DFT results

compound & space group & functional & remark & formation energy [eV atom⁻¹] \\
\hline
Sc2TiO5 & Cmc21 & r²SCAN+U & - & -3.7 \\
CaSbN & P2$_{1}$/m, no. 11 & DFT-r2SCAN & - & -0.7 \\
GaVO4 & Pnc2 & DFT-r2SCAN & - & -2.3 \\
Ga$_{4}$ZrSc & Immm, no. 71 & DFT-r2SCAN & - & -0.6 \\
B2NP & Pmn21 & DFT-r2SCAN & - & -0.4 \\
La2CdCl8 & C2/m & r²SCAN+rVV10 & - & -2.4 \\
TaHfSi$_{2}$C$_{4}$ & P3m1, no. 156 & DFT-HSE06 & doubtful: it includes the strain energy of another functional's geometry & -0.1 \\
DyCd3 & Cmcm & DFT-r2SCAN & - & -0.3 \\
Cu$_{2}$CdSrAs$_{2}$ & P$\bar{3}$m1, no. 164 & PET-MAD-S 1.6 (machine-learned potential) & - & -0.5 \\
PbGe$_{2}$Se$_{3}$ & P2$_{1}$/m, no. 11 & DFT (LDA) & doubtful: it includes the strain energy of another functional's geometry & -0.3 \\
SnCd$_{2}$K$_{2}$Te$_{4}$ & C2/m, no. 12 & r²SCAN+rVV10 & - & -0.7 \\
HfMoSnS6 & Cm & PET-OMAD-S (machine-learned potential) & doubtful: it includes the strain energy of another functional's geometry & -0.8 \\